DFT results

Task: estimate the r2SCAN result for Ca2Sc4Bi3O2 [I4/mmm].
Answer: wavelength (dip in reflectance) 690 nm and reflectance (dip in reflectance) 24 %

Q: What does r2SCAN give for Ge1 Hf1 Pd1 [No. 189]?
A: The wavelength (dip in reflectance) is 650 nm and the reflectance (dip in reflectance) is 45 %.

Q: What does r2SCAN give for Ir1 Sc6 Sn2 [No. 189]?
A: The wavelength (dip in reflectance) is 430 nm and the reflectance (dip in reflectance) is 38 %.

Task: estimate the r2SCAN result for B2 Ge1 Ir5 Sc2 [No. 127].
Answer: wavelength (dip in reflectance) 670 nm and reflectance (dip in reflectance) 44 %

Task: estimate the r2SCAN result for La2MgRh4P3 [P-4m2].
Answer: wavelength (dip in reflectance) 630 nm and reflectance (dip in reflectance) 44 %

Q: What does r2SCAN+rVV10 give for PtAsS4 [C2/m]?
A: The wavelength (dip in reflectance) is 650 nm and the reflectance (dip in reflectance) is 30 %.

Task: estimate the r2SCAN result for Mg1 Rh1 Sc2 [No. 71].
Answer: wavelength (dip in reflectance) 440 nm and reflectance (dip in reflectance) 44 %

Q: What does r2SCAN give for Zr5Co4Ru [P4/mmm]?
A: The wavelength (dip in reflectance) is 580 nm and the reflectance (dip in reflectance) is 46 %.